We ran MACE-MPA-0 (machine-learned potential) on HfTiMoPt (I4/mmm) and found that its cell volume V is 272.0 Å³ and its number of formula units Z is 4.

We ran SevenNet-l3i5 (machine-learned potential) on Ti2RhPtAl2 (P-6m2) and found that its cell volume V (6 atoms) is 92.15 Å³.

We ran GGA-PBE on hcp In (P63/mmc, hexagonal) and found that its cell volume V (2 atoms) is 56.17 Å³.

We ran SevenNet-0 (machine-learned potential) on Ta7Pd (Pm-3) and found that its cell volume V is 145.8 Å³ and its number of formula units Z is 1.

We ran GGA-PBEsol on cubic K2TeCl6 and found that its cell volume V is 1008 Å³ and its number of formula units Z is 4.

We ran PET-OMat-S (machine-learned potential) on GaAlAs2 (P3m1, trigonal) and found that its cell volume V is 189.4 Å³ and its number of formula units Z is 2.

We ran GGA-PBEsol on YBi3C6N12 (R3, rhombohedral) and found that its cell volume V (hexagonal axes, Z = 3) is 1141 Å³.

We ran GGA-PBEsol on TiNbCN (Cm, monoclinic) and found that its cell volume V (24 atoms) is 244.8 Å³.

We ran GGA-PBEsol on MgCdHg2S4 (Cm) and found that its cell volume V is 391.2 Å³ and its number of formula units Z is 2.

When Cs3NdAc2Se6 (C2/m, monoclinic) is calculated with r²SCAN+rVV10, the cell volume V is 884.2 Å³ and the number of formula units Z is 2.

When Zr2CO (R-3m, rhombohedral) is calculated with r²SCAN, the cell volume V (hexagonal axes) is 151.9 Å³ and the number of atoms in the cell is 12.

We ran r²SCAN on K2Sb4O11 (C2/m) and found that its cell volume V (Z = 4) is 1059 Å³.